{"formula": "MgV3O9", "sg": "C2/c", "xc": "r2SCAN+U", "total spin moment [μB per formula unit]": 1.00}
{"formula": "tetragonal BiIMg2", "sg": "I-42d, #122", "xc": "GGA-PBE", "total spin moment per formula unit [μB]": 0.00}
{"formula": "tetragonal Cu4NpO5", "sg": "I4/m, #87", "xc": "ωB97X", "remark": "another spin order may be lower", "total spin moment [μB per formula unit]": 1.0}
{"formula": "monoclinic AsBe2Ge2P3", "sg": "C2, #5", "xc": "r2SCAN+rVV10", "total magnetic moment per formula unit [μB]": 0.00}